Simulation summary

crystal; space group; method; result
trigonal RhAuSn₂; No. 164; r2SCAN meta-GGA; "cell volume V 82.60 Å³; number of atoms in the cell 4; volume per atom 20.65 Å³"
W3Te; Pm-3n; SevenNet-l3i5 (machine-learned potential); "cell volume V 138.2 Å³; number of atoms in the cell 8"
antifluorite K₂O; -; HSE06 hybrid DFT; cell volume V (Z = 4) 261.7 Å³
tetragonal TiNbMoAl; No. 99; BLYP; "cell volume V (Z = 1) 68.41 Å³; volume per atom 17.10 Å³"
bcc Cs; -; MACE-MPA-0 (machine-learned potential); "cell volume V 277.4 Å³; number of atoms in the cell 2"
orthorhombic NbW₅IrPt; No. 25; vdW-DF-cx; cell volume V (8 atoms) 126.4 Å³
cubic Ni₃S₄; No. 227; DFT (PBE); cell volume V (Z = 8) 847.3 Å³
rhombohedral La₂MnAlO₆; No. 148; DFT (PBEsol); cell volume V (hexagonal axes, 30 atoms) 338.8 Å³
HfMo2O8; P-3m1; SevenNet-l3i5+D3(BJ) (machine-learned potential); cell volume V (11 atoms) 178.9 Å³
monoclinic MoPd₂; No. 12; r2SCAN meta-GGA; cell volume V (Z = 12) 541.4 Å³
trigonal SbP; No. 164; HSE06+D3(BJ); "cell volume V 96.99 Å³; number of atoms in the cell 4"
beta-Ga₂Se₃; -; optB88-vdW; "cell volume V 510.2 Å³; number of formula units Z 4"
monoclinic AlSnF₅; No. 13; r2SCAN meta-GGA; "cell volume V 198.8 Å³; number of formula units Z 2"
ZrRu3C; Pm-3m; r2SCAN meta-GGA; "cell volume V 67.55 Å³; number of atoms in the cell 5; volume per atom 13.51 Å³"
MoP2O7; C2; r²SCAN+U; "cell volume V 241.6 Å³; number of atoms in the cell 20"
α-GeTe; -; MACE-MPA-0 (machine-learned potential); "cell volume V (hexagonal axes) 171.5 Å³; number of atoms in the cell 6"
K2SBr3Cl3; Fmm2; PET-MAD-S 1.6+D3(BJ) (machine-learned potential); "cell volume V 978.6 Å³; number of formula units Z 4"
tetragonal Ir₂Ni₂GeSi; No. 99; PET-OMat-S (machine-learned potential); "cell volume V 78.44 Å³; number of formula units Z 1"
orthorhombic Cd₄STe₃; No. 31; optPBE-vdW; "cell volume V (16 atoms) 540.8 Å³; volume per atom 33.80 Å³"
tetragonal Sr₂CaAl₃; No. 123; SevenNet-0 (machine-learned potential); "cell volume V 176.9 Å³; number of atoms in the cell 6"
monoclinic ZrTi₂NiSi₄; No. 6; PET-OMat-S (machine-learned potential); "cell volume V 125.2 Å³; number of atoms in the cell 8"
Sn3Si2; Imma; r2SCAN meta-GGA; "cell volume V (20 atoms) 571.0 Å³; volume per atom 28.55 Å³"
monoclinic C₃H₆BrLiN₂; No. 14; r²SCAN+rVV10; cell volume V (Z = 4) 604.8 Å³
monoclinic CsGaH₃; No. 12; r2SCAN meta-GGA; cell volume V (Z = 4) 448.2 Å³
orthorhombic AcHf₂N₃; No. 71; r2SCAN meta-GGA; "cell volume V (12 atoms) 178.0 Å³; volume per atom 14.83 Å³"
InAl3P2Sb2; R3m; HSE06 hybrid DFT; "cell volume V (hexagonal axes) 624.5 Å³; number of formula units Z 3"
rhombohedral Mg₃Sn₂S₂Te₃; No. 160; DFT-LDA; "cell volume V (hexagonal axes) 736.1 Å³; number of atoms in the cell 30"
trigonal FrK₂F₃; No. 164; HSE06 hybrid DFT; cell volume V (Z = 1) 136.0 Å³
HfZr3N2; Amm2; DFT (PBEsol); cell volume V (12 atoms) 186.8 Å³
Rb2LiAsF6; Fm-3m; DFT (PBEsol); "cell volume V (40 atoms) 583.4 Å³; volume per atom 14.58 Å³"
tetragonal BaCu₄O₄; No. 125; r2SCAN meta-GGA; "cell volume V 266.2 Å³; number of atoms in the cell 18"
rhombohedral Co₅PdPt₂; No. 160; r2SCAN meta-GGA; "cell volume V (hexagonal axes) 306.9 Å³; number of formula units Z 3"